Calculated properties

According to DFT-r2SCAN, Pd₃Pb in Pm-3m has a cell volume of 67.48 Å³ and a number of formula units Z of 1.
According to DFT-r2SCAN, Ga₄Al₂As₅P in P1 has a cell volume V (Z = 1) of 268.3 Å³.
According to DFT-PBEsol, Zn₅CdW₂N₈ in P1 has a unit-cell volume (16 atoms) of 201.1 Å³.
At the r²SCAN+U level, Ca5MnO6 in C2/m shows a unit cell volume (Z = 2) of 318.7 Å³.
At the DFT-r2SCAN level, Ga5Ge3 in C2/m shows a unit cell volume (160 atoms) of 3342 Å³.
According to r²SCANh, InBi₂O₄Br in P4/mmm has a conventional cell volume (8 atoms) of 134.0 Å³ and a volume per atom of 16.74 Å³.
At the DFT-r2SCAN level, Rb2AgTaS4 in Fddd shows a unit cell volume of 1935 Å³ and a number of formula units Z of 8.
At the PET-OMat-S (machine-learned potential) level, Ca₂Pd₆Si in R-3m (remark: doubtful) shows a conventional cell volume (hexagonal axes, Z = 3) of 483.4 Å³.